Crystal & Symmetry & System & Method & Remark & Result \\
\hline
Pd4LaCaGe2(11-20) surface & P-6m2, no. 187 & slab thickness = 10.9 Å & vdW-DF3-opt1 & - & vacuum work function 3.93 eV \\
ZnZr5Si3 & P63/mcm, no. 193 & - & r2SCAN & - & real dielectric function ε_1(633 nm) 5.7; absorptive part ε_2 of the complex permittivity for 633 nm light 18 \\
LaOs2/GaN(10-10) metal-semiconductor junction & - & - & r²SCAN with HSE06 band edges & this method failed its lab check & E_c − E_F at the interface 0.78 eV; E_F − E_v at the interface 2.38 eV \\
Ag2CaTe2 & P-3m1, no. 164 & - & r²SCAN with spin–orbit coupling & - & σ/τ (undoped, 900 K) 0.0013 ×10¹⁸ per Ω m s \\
Hf0.381Pt0.619Se2 & P-3m1, no. 164 & random-alloy phase & r²SCAN+rVV10 & - & volume per atom 23.5 Å³/atom \\
barylite-1O (Be2BaSi2O7) & - & - & r2SCAN & - & second-order elastic constant C44 65.0 GPa; second-order elastic constant C55 71.0 GPa; second-order elastic constant C66 66.7 GPa \\
Hf2LiNa3O6 & C2/m, no. 12 & - & r2SCAN & - & Hf 5d orbital occupancy per atom 1.8; centroid of the occupied Hf 5d PDOS (E_VBM = 0) -2.58 eV; O 2p orbital occupancy per atom 5.1; centroid of the occupied O 2p PDOS (E_VBM = 0) -1.52 eV \\
AlInMgS4 & Imma, no. 74 & - & r²SCAN+rVV10 & - & formation enthalpy -1.20 eV per atom \\